Computed values

crystal; space group; system; method; remark; result
tetragonal ruthenium monosulfide; P4/nmm, no. 129; 2D form, 4 ML; r2SCAN+D3(BJ); -; density of states within about 0.2 eV of the Fermi energy 0.286 states/eV per atom
Sc2ZrRh3Si3; Amm2; -; r2SCAN meta-GGA; -; "second-order elastic constant C44 93.0 GPa; second-order elastic constant C55 104 GPa; second-order elastic constant C66 106 GPa"
monoclinic YSbS₃; P2₁/m, no. 11; Te substituting for Sb (Te_Sb); r2SCAN+rVV10 with HSE06 band edges; further charges may be stable; "ZPL position for hole capture by a center of charge -1 0.83 eV; lattice relaxation energy for hole capture by the -1 charge state 0.38 eV; average phonon energy for hole capture in charge state -1 24 meV; Huang–Rhys factor (lower bound) for hole capture in the -1 charge state 15.9; classical barrier for nonradiative hole capture in charge state -1 0.14 eV; vertical emission energy for radiative hole capture by the -1 state 0.45 eV"
Ca4Tl3Sn; P4/mmm; -; r2SCAN meta-GGA; -; enthalpy of formation -0.6 eV per atom
hexagonal Mg₂Ti₃O₈; P6₃mc, no. 186; Mg self-interstitial (Mgᵢ); r2SCAN with HSE06 band edges; further charges may be stable; "number of singly occupied orbitals in the +2 charge state 0.00; number of singly occupied orbitals in the +1 charge state 1"
tetragonal Ba₂InO₃Br; P4/nmm, no. 129; -; r2SCAN meta-GGA; without LO-TO splitting; top zone-centre optical mode 577 cm-1
CsRbAs2S4; C2; -; r2SCAN+rVV10; -; "minimum As–S interatomic distance 2.24 angstrom; minimum Cs–S interatomic distance 3.41 angstrom; minimum Rb–S interatomic distance 3.42 angstrom"
YB₂ in contact with SiGe(001); -; -; r2SCAN with HSE06 band edges; this method failed its lab check; "Schottky barrier to the conduction band 0.46 eV; Schottky barrier to the valence band 0.57 eV"